Calculated properties

At the HSEsol level, BaFeO3 (space group Pm-3m) shows a net magnetic moment of 4.0 μB per formula unit.

According to r²SCAN, BaAg2In5 (space group Immm) has a total magnetic moment per formula unit of 0.00 μB.

According to r²SCAN, Ag3O4 (space group P21/c) has a total magnetic moment of 0.6 μB per formula unit.

According to r²SCAN+D4, Ga₆Sb₅Se₆ (space group P2) has a magnetic moment per formula unit of 0.00 μB.

According to r²SCAN+rVV10, Pb3CdS4 (space group Pm-3m) has a magnetic moment of 0.00 μB/formula unit.

According to HSE06+D3, In₃AsSe₃ (space group P3m1) has a total magnetic moment of 0.00 μB per formula unit.

According to r²SCAN, Li₂Ni₃VO₈ (space group R3m) has a total magnetic moment of 3.00 μB/formula unit.

At the r²SCAN level, MoMnGa (space group I4mm) shows a magnetic moment of 0.00 μB/formula unit.

According to vdW-DF2, TiFe (space group Pm-3m) has a total magnetic moment of 0.00 μB per formula unit.

According to r²SCAN+rVV10, BaCuSF (space group P4/nmm) has a total magnetic moment per formula unit of 0.00 μB.

According to r²SCAN, La₃CoCu (space group P-1) has a total spin moment of 0.00 μB/formula unit.

According to r²SCAN, PaPuO₄ (space group R-3m) has a total magnetic moment of 0.00 μB per formula unit.

According to LDA, HfZrVS₆ (space group Cm) (remark: another spin order may be lower) has a total magnetic moment of 1.00 μB per formula unit.

According to rev-vdW-DF2, Lu₂O₂S (space group P-3m1) has a magnetic moment per formula unit of 0.00 μB.

At the PBEsol level, Ti₄Ta₇WRe₃Al (space group Fm-3m) shows a net magnetic moment of 0.00 μB per formula unit.

According to PBE, YRh₂Sn (space group Fm-3m) has a total spin moment per formula unit of 0.00 μB.

According to PBEsol, antiperovskite Lu₃InN (space group Pm-3m) has a magnetic moment per formula unit of 0.00 μB.

According to r²SCAN, Li₂CdSb (space group F-43m) has a net magnetic moment of 0.00 μB per formula unit.

According to PBEsol, Cr₃Pt₇ (space group C2/m) (remark: another spin order may be lower) has a magnetic moment of 7.65 μB per formula unit.

At the r²SCAN+rVV10 level, Ag₂CdGeS₄ (space group Pmn2₁) shows a magnetic moment of 0.00 μB per formula unit.

According to r²SCAN, Sn3SbTe2 (space group Pnma) has a total magnetic moment per formula unit of 0.00 μB.

At the r²SCAN+rVV10 level, MoSi2-type Hf2Cu (space group I4/mmm) shows a total magnetic moment of 0.00 μB per formula unit.

At the r²SCAN+U level, Y₄Ni₃MnO₁₂ (space group P-1) shows a magnetic moment of 7.0 μB/formula unit.

At the r²SCAN level, KCdBi₂ (space group I4/mmm) shows a net magnetic moment of 0.00 μB per formula unit.

At the TM level, RuCo₈ (space group I4/mmm) (remark: another spin order may be lower) shows a magnetic moment of 14.22 μB per formula unit.

According to r²SCAN+U, rhombohedral CoZrF₆ has a net moment of 0.00 μB/formula unit.

According to r²SCAN, W₇TcSi₂ (space group Pmma) has a magnetic moment per formula unit of 0.00 μB.

According to r²SCAN+U, Pu₂HCl₈ (space group P-1) has a magnetic moment per formula unit of 9.00 μB.

At the PBE level, LiBF₄ (space group Cmcm) shows a total spin moment per formula unit of 0.00 μB.

According to r²SCAN+rVV10, CsLi₂Sb (space group Pmmn) has a total magnetic moment of 0.00 μB/formula unit.

According to r²SCAN, Bi12SbO20 (space group I23) has a total spin moment per formula unit of 0.00 μB.

At the r²SCAN+rVV10 level, Mg₄HgO₅ (space group P6₃/mmc) shows a total spin moment of 0.00 μB/formula unit.